compound  symmetry  theory  result
In2SnTe  P4/nmm  r2SCAN  cell volume 244.4 Å³; number of formula units Z 2; volume per atom 30.55 Å³
orthorhombic Al2W3O12  -  PBEsol  cell volume (68 atoms) 1058 Å³; volume per atom 15.56 Å³
Ba4Ti11O26  P1  r2SCAN  cell volume (41 atoms) 534.2 Å³
Au3Ag3Sn2  P-6m2  PET-OMat-S (machine-learned potential)  cell volume (8 atoms) 156.7 Å³
NaAgHgO2  Cc  r2SCAN+rVV10  cell volume 312.4 Å³; number of formula units Z 4
Sc2GeO5  I41/amd  r2SCAN  cell volume (32 atoms) 424.2 Å³; volume per atom 13.26 Å³
Pd2AuIn3  P-3m1  HSE12s  cell volume 109.5 Å³; number of formula units Z 1; volume per atom 18.25 Å³
BeZnS2  R3m  MS2  cell volume (hexagonal axes) 201.5 Å³; number of formula units Z 3; volume per atom 16.79 Å³